Calculated properties

| crystal | space group | system | theory | remark | enthalpy of formation [eV per atom] | observed |
|---|---|---|---|---|---|---|
| HgBi2O4 | C2/m | - | r²SCAN+rVV10 | - | -1.08 | - |
| LiSn2As2 | R-3m | - | r²SCAN+D3 | - | -0.31 | - |
| Sr2IrO4 | I4/mmm | - | RPA@r²SCAN | - | -2.12 | - |
| Be2B6O11 | P-1 | - | r2SCAN | - | -2.63 | - |
| InRbI2 | R-3m | - | r²SCAN+rVV10 | - | -1.07 | - |
| GaY2 | Pnma | - | r2SCAN | - | -0.51 | - |
| InKS2 | C2/c | - | revPBE | - | -0.93 | - |
| AmPO4 monazite | - | - | r2SCAN | - | -3.00 | - |
| SnAl2ZnAs4 | I-42m | - | r2SCAN | - | -0.44 | - |
| defect chalcopyrite In2CdTe4 | - | - | revPBE+D3 | - | -0.28 | - |
| InFe2La2 | Immm | - | r2SCAN | - | -0.03 | - |
| ordered Ge1.5Si1.5C | Pmm2 | - | LDA | - | 0.41 | - |
| RhLaO3 | Imma | - | r2SCAN | - | -2.36 | - |
| AsPO5 | C2/c | - | r2SCAN | - | -1.73 | - |
| Nb3Cu4 | I4/mmm | - | MS-B86bl | - | 0.14 | - |
| ZnCu2Ca8 | Cm | - | r2SCAN | - | 0.00 | - |
| WNb2Si2 | P4/mbm | - | r²SCAN+SOC | - | -0.52 | - |
| ordered AlSb0.5As0.5 | P-6m2 | 3 + 3 superlattice | LDA | doubtful: it includes the strain energy of another functional's geometry | -0.12 | - |
| eulytite-type Bi4Ge3O12 | - | - | HSEsol | - | -1.53 | - |
| Ga4PdRh5 | P4/mmm | - | r2SCAN | - | -0.57 | - |
| BiTa2Li3O9 | P-3m1 | - | PBEsol | - | -2.08 | - |
| ordered Cd0.5Zn0.5Te | P3m1 | - | HSE06 | doubtful: it includes the strain energy of another functional's geometry | -0.30 | - |
| FrClF4 | Immm | - | r2SCAN | - | -1.53 | - |
| LiGaW2O8 | P2/c | - | HSE06+D3 | - | -2.12 | - |
| ordered In0.25Al0.75P | I-42m | - | HSE06 | - | -0.63 | - |
| rutile SnO2 | P4_2/mnm | no spin | r2SCAN | - | -1.86 | SnO2 (rutile, P42/mnm): formation enthalpy -2.006 eV/atom |
| Ge3Si6C | Imm2 | - | r2SCAN | - | 0.21 | - |
| InNiKF6 | P-31c | - | r²SCAN+U | - | -2.72 | - |
| GaNi6Ti | P4/mmm | - | r2SCAN | - | -0.38 | - |
| ScSbO4 | Cmmm | - | r2SCAN | - | -2.55 | - |
| ZrPdF6 | Fm-3m | - | HSE06 | - | -2.98 | - |
| GaTl2LiI4 | P2/m | - | r²SCAN+rVV10 | - | -0.74 | - |